First-principles data

Within strained cells' levels (r2SCAN, without spin-orbit coupling), Bi2TeS2 in R3m is found to have a hole deformation potential of 3.4 eV.
Ag2InGaTe4 in I-4 was studied in strained cells' levels (r2SCAN, without spin-orbit coupling), where its hole deformation potential equals 2.9 eV.